Compound  Space group  Case  Functional  Remark  Result
NiIr2O5  Cm  -  r2SCAN+U  -  volume 10.3 Å³ per atom
Ca2CuAu4Ga3  P-4m2  -  r2SCAN meta-GGA  -  interband ε2 (3 eV) 5.8; interband ε2 (5 eV) 6.1
AuAsS2  Pm  -  HSE06+D3  -  lowest optical phonon at the zone centre (negative if imaginary) 82.92 cm⁻¹
V4O5F7  P1  -  r2SCAN+U  -  distance to the next valence band of its spin 0.03 eV
Na3POS3  Cmc21  holes  r2SCAN + spin-orbit coupling  The holes are so heavy that they may hop rather than move in bands, which the calculation assumes  Seebeck coefficient at 600 K (doping 1e+18 per cm³) 790 μV/K; Seebeck coefficient at 600 K (doping 1e+19 per cm³) 591 μV/K; Seebeck coefficient at 600 K (doping 1e+20 per cm³) 393 μV/K; Seebeck coefficient at 600 K (doping 1e+21 per cm³) 197 μV/K
PbRuTeO6  P312  -  r2SCAN meta-GGA  without LO-TO splitting  highest zone-center phonon frequency 653 cm⁻¹
SrBiSbO6  P-31c  -  HSE06 hybrid DFT  -  theoretical band gap 3.32 eV
SnNb3(PO4)6  R3  -  r2SCAN meta-GGA  -  magnetisation 0.024 T
NbNiB2  Pnma  -  r2SCAN + spin-orbit coupling  The undoped crystal's own electrons and holes change the coefficient by 10 μV/K or more up to 10²¹ per cm³ at 300 K, up to 10²¹ at 600 K and up to 10²¹ at 900 K, and the second set's often at heavier doping and lower temperature too. Those values, of which some even have their sign reversed, hang on the overlap, and on giving electrons and holes the same relaxation time. r2SCAN can close a real gap  undoped Seebeck coefficient (300 K) -2 μV/K
P-4m2 InGaP2 (100) [zincblende (110)]/I-42d CuInS2 (110) stack  -  -  r2SCAN+rVV10 with HSE06 band edges  -  valence offset (film less substrate) 0.174 eV; conduction offset (film less substrate) 0.766 eV
Na3RuH7  P4_2/mnm  -  r2SCAN meta-GGA  -  rms displacement along one axis at 298 K (Na) 0.155 Å; rms displacement along one axis at 298 K (Ru) 0.097 Å; rms displacement along one axis at 298 K (H) 0.192 Å
baddeleyite TiO2  -  Te substitutional on Ti (Te_{Ti}), 1/16 substitution  DFT (PBEsol)  doubtful: two programs disagree under PBEsol  substitution energy 7.26 eV
LaY3O6  Ia-3  calculated at 600 K  r2SCAN meta-GGA  -  cubic forces at classical thermal displacements percent of harmonic 20; four phonon percent of heat carrying phonons scattering 5; tunnelling percent of conductivity 21
AuSbF6  P-1  -  r2SCAN meta-GGA  -  electrons per atom (filled shells, Au 5d) 9.7; band centre from the valence band top (filled shells, Au 5d) -0.75 eV; electrons per atom (filled shells, Sb 5s) 0.6; band centre from the valence band top (filled shells, Sb 5s) -9.80 eV; electrons per atom (filled shells, Sb 5p) 0.8; band centre from the valence band top (filled shells, Sb 5p) -6.51 eV
amorphous 49.3Al2O3–50.7SiO2 (mol%)  -  -  r2SCAN+rVV10  a learned potential made the glass  Cahill-Pohl minimum thermal conductivity at 300 K 1.3 W/(m K); Cahill-Pohl minimum thermal conductivity at high temperature 1.7 W/(m K); longitudinal speed of sound 7.38 km/s; transverse speed of sound 4.14 km/s
Na2CdBr4  Cmmm  uniaxially strained by -2.25% along [001]  HSE06 hybrid DFT  -  longest distance from Cd to its first shell of neighbours 2.806 Å; mean transverse strain 0.652 %
β-Al0.5In0.25Ga1.25O3/β-Al0.75In0.25GaO3 heterostructure, pseudomorphic on β-Al0.5In0.25Ga1.25O3(010)  -  -  a dielectric-dependent hybrid + spin-orbit coupling  -  electron barrier from the first layer into the second 0.287 eV; theoretical first layer's gap 5.13 eV; theoretical second layer's gap 5.51 eV
Ti3TaNb2W3Al3  Imm2  -1% equibiaxial strain in (001)  DFT (PBEsol)  -  lowest optical phonon at the zone centre (negative if imaginary) 88.48 cm⁻¹
ZrMnCoGe  F-43m  -  PET-OMat-S (machine-learned potential)  without LO-TO splitting  highest zone-center phonon frequency 243 cm⁻¹
VIrGe  F-43m  -  PBEsol+DMFT  -  largest lasting moment of a d shell in the paramagnet 0.000 μB; largest instantaneous moment of a d shell 1.803 μB
IrSbP  P2_1/c  -3% equibiaxial strain in (001)  r2SCAN meta-GGA  -  lowest optical phonon at the zone centre (negative if imaginary) 103.7 cm⁻¹
SrCaRh2Ge2  P4mm  -  r2SCAN meta-GGA  -  permittivity at 633 nm (ε1) 1.2; permittivity at 633 nm (ε2) 17
chalcopyrite CuBS2  -  -  r2SCAN meta-GGA  -  formation energy -0.45 eV per atom
Rb3ScCr2Se6  C2/m  -  r2SCAN+rVV10  -  field gradient Vzz (Sc) 1.05 ×10²¹ V/m²; field gradient's asymmetry (Sc) 0.15; quadrupole coupling size (Sc) 5.60 MHz; highest NQR line (Sc) 1.20 MHz; field gradient Vzz (Cr) 0.156 ×10²¹ V/m²; field gradient's asymmetry (Cr) 0.41